DFT results

Within r2SCAN meta-GGA, Mo3FeNi2C [Fd-3m, No. 227] is found to have an atomic volume of 12.1 Å³ per atom.